DFT results

With r2SCAN, we obtain for PdGe on GaAs(001) an interfacial energy γ of 0.83 J m-2.